Computed values

| Crystal | Symmetry | Theory | Remark | Result |
|---|---|---|---|---|
| germanium dioxide | Ama2 | r²SCAN+rVV10 | - | magnetic moment per formula unit 0.00 μB |
| La₂NiH₆ | P2₁/m | r2SCAN meta-GGA | - | magnetic moment 0.00 μB/formula unit |
| Sr₃Mn₂O₅(OH)₂ | C2 | r²SCAN+U+rVV10 | - | magnetic moment per formula unit 0.00 μB |
| CrAlGe | Fdd2 | r2SCAN meta-GGA | - | total magnetic moment per formula unit 0.00 μB |
| AgAuTe | P2₁/c | r²SCAN+rVV10 | - | magnetic moment per formula unit 0.00 μB |
| WIr2Co | Amm2 | BEEF-vdW | other calculations of this phase find no net moment | net magnetic moment 0.79 μB per formula unit |
| YReFe₁₁ | Imm2 | r2SCAN meta-GGA | - | magnetic moment per formula unit 27.20 μB |
| NaCrTe₂ | P-3m1 | HSE06 hybrid DFT | other calculations of this phase find no net moment | net moment 3.0 μB/formula unit |
| BaAg₂Au₄ | I4/mmm | r2SCAN meta-GGA | - | magnetic moment per formula unit 0.00 μB |
| Sc₂Co₃Ga | R-3m | r2SCAN meta-GGA | the magnetic order is undecided | net magnetic moment 3.74 μB/formula unit |
| Heusler MnRu₂Sb | - | HISS | other calculations of this phase find no net moment | net moment 4.35 μB/formula unit |
| Y₂AlSi | Amm2 | r2SCAN meta-GGA | - | magnetic moment per formula unit 0.00 μB |
| MnCo5Ga6 | Cmmm | DFT (PBEsol) | another spin order may be lower | net moment 0.75 μB/formula unit |
| D03 Fe₃Ga | - | DFT (PBEsol) | - | net moment per formula unit 5.91 μB |
| V₃Ni₇ | C2/m | r2SCAN meta-GGA | - | net moment 0.00 μB/formula unit |
| AgHf3Ti8S16 | P-3m1 | r2SCAN meta-GGA | the magnetic order is undecided | magnetic moment 0.00 μB/formula unit |
| TiNbSe₃S₃ | Pm | optB88-vdW | - | magnetic moment 0.00 μB per formula unit |
| TlCaHfF₇ | Cmcm | HSE06 hybrid DFT | - | magnetic moment 0.00 μB/formula unit |
| Zr₃C₂Te | R3m | r2SCAN meta-GGA | - | magnetic moment 0.00 μB per formula unit |
| BaPb₂Br₂F₄ | I4/mmm | r²SCAN+rVV10 | - | total magnetic moment per formula unit 0.00 μB |
| Li4Ba3Ti2N6 | P21/c | r²SCANh | - | total spin moment 0.00 μB per formula unit |
| Cs₆OCl₄ | R-3c | r2SCAN meta-GGA | - | net moment per formula unit 0.00 μB |
| silicon diselenide | I-4 | HSE06 hybrid DFT | - | net magnetic moment 0.00 μB per formula unit |
| VMoS3Se | P3m1 | rev-vdW-DF2 | - | magnetic moment per formula unit 0.78 μB |
| In₈Ga₃N₁₁ | Cmc2₁ | r2SCAN meta-GGA | - | net moment 0.00 μB/formula unit |
| LaPtIn₂ | Cmcm | DFT (PBE) | - | net moment per formula unit 0.00 μB |
| VReFeSi | F-43m | r2SCAN meta-GGA | - | magnetic moment 0.00 μB per formula unit |
| MnCoOS | Cm | TPSS | - | total magnetization per formula unit 0.00 μB |
| tetragonal strontium nickel molybdate | - | r²SCAN+U | - | total magnetic moment per formula unit 0.00 μB |
| MgMnCu₂N | P4/mmm | vdW-DF-cx | - | magnetic moment 0.00 μB/formula unit |
| EuBiW2O9 | Pnma | PBE+U | - | total magnetization per formula unit 6.02 μB |
| LiNbVF₆ | P4₂nm | r2SCAN meta-GGA | - | magnetic moment 5.00 μB per formula unit |